First-principles data

r2SCAN run on monoclinic silver antimony sulfide [C2/c, monoclinic], biaxially strained by +2.4% in the (100) plane, cell otherwise fixed finished: CBM effective mass = 0.67 m_e
r2SCAN run on monoclinic In2O7Ti2 [C2/m, monoclinic] finished: CBM effective mass = 1.50 m_e
PBEsol run on monoclinic La3O14Ta2Y3 [C2, monoclinic] (remark: doubtful) finished: CBM effective mass = 1.16 m_e
r2SCAN+U run on tetragonal CaMg6NiO8 [P4/mmm, tetragonal] finished: CBM effective mass = 3.10 m_e